Calculated properties

formula, symmetry, system, method, "α²F-weighted log-average phonon energy from r2SCAN, including any correction for SOC [meV]", "r2SCAN London penetration depth λL in the clean limit, including any SOC correction [nm]", "r2SCAN superconducting coherence length in the clean limit, including any spin-orbit correction [nm]", "relative width of the superconducting gap distribution on the Fermi surface in r2SCAN, with any spin-orbit coupling correction [%]", "electron–phonon coupling constant times mean square phonon energy (r2SCAN, including any spin–orbit correction) [meV²]"
tetragonal molybdenum silicide (Mo₂Si), I4/mcm, spin-orbit: if heavy, r2SCAN, 20.3, 53, 71, 37, 368
cubic zirconium niobium molybdenum oxide (Zr₃Nb₂MoO), Fd3̄m, spin-orbit: if heavy, r2SCAN, 19.3, 104, 171, 48, 235